Na6PbI8 [Fm-3m] | r2SCAN+rVV10 | mean atoms-in-molecules (AIM) charge on Na 0.87 e | mean atoms-in-molecules (AIM) charge on Pb 0.99 e | mean atoms-in-molecules (AIM) charge on I -0.77 e
MnCu4Zn [P4/mmm] | r2SCAN meta-GGA | mean atoms-in-molecules (AIM) charge on Mn 0.65 e | mean atoms-in-molecules (AIM) charge on Cu -0.21 e | mean atoms-in-molecules (AIM) charge on Zn 0.21 e
Sr2MgIr3Ga4 [P-4m2] | r2SCAN meta-GGA | mean atoms-in-molecules (AIM) charge on Sr 1.39 e | mean atoms-in-molecules (AIM) charge on Mg 1.52 e | mean atoms-in-molecules (AIM) charge on Ir -1.52 e | mean atoms-in-molecules (AIM) charge on Ga 0.07 e
Ba6As2NSe [P21/c] | r2SCAN+rVV10 | mean atoms-in-molecules (AIM) charge on Ba 1.20 e | mean atoms-in-molecules (AIM) charge on As -1.92 e | mean atoms-in-molecules (AIM) charge on N -1.87 e | mean atoms-in-molecules (AIM) charge on Se -1.48 e
CaNi2Cu10 [Fmmm] | r2SCAN meta-GGA | mean atoms-in-molecules (AIM) charge on Ca 1.39 e | mean atoms-in-molecules (AIM) charge on Ni -0.24 e | mean atoms-in-molecules (AIM) charge on Cu -0.09 e
CsTl2ZnF5 [I4/mcm] | r2SCAN meta-GGA | mean atoms-in-molecules (AIM) charge on Cs 0.91 e | mean atoms-in-molecules (AIM) charge on Tl 0.86 e | mean atoms-in-molecules (AIM) charge on Zn 1.43 e | mean atoms-in-molecules (AIM) charge on F -0.81 e
Te2SO7 [Pmn21] | r2SCAN+rVV10 | mean atoms-in-molecules (AIM) charge on Te 2.54 e | mean atoms-in-molecules (AIM) charge on S 4.06 e | mean atoms-in-molecules (AIM) charge on O -1.31 e
Au14ZnGa [Cmmm] | r2SCAN meta-GGA | mean atoms-in-molecules (AIM) charge on Au -0.11 e | mean atoms-in-molecules (AIM) charge on Zn 0.72 e | mean atoms-in-molecules (AIM) charge on Ga 0.76 e
Ce2Ni3Os [R-3m] | r2SCAN meta-GGA | mean atoms-in-molecules (AIM) charge on Ce 1.15 e | mean atoms-in-molecules (AIM) charge on Ni -0.43 e | mean atoms-in-molecules (AIM) charge on Os -1.03 e
Pd [Fm-3m] | r2SCAN meta-GGA | mean atoms-in-molecules (AIM) charge on Pd 0.00 e
PbMgSn2Cl8 [P2/m] | r2SCAN+rVV10 | mean atoms-in-molecules (AIM) charge on Pb 1.35 e | mean atoms-in-molecules (AIM) charge on Mg 1.74 e | mean atoms-in-molecules (AIM) charge on Sn 1.37 e | mean atoms-in-molecules (AIM) charge on Cl -0.73 e
YScTeSe [R3m] | r2SCAN meta-GGA | mean atoms-in-molecules (AIM) charge on Y 1.67 e | mean atoms-in-molecules (AIM) charge on Sc 1.48 e | mean atoms-in-molecules (AIM) charge on Te -1.41 e | mean atoms-in-molecules (AIM) charge on Se -1.75 e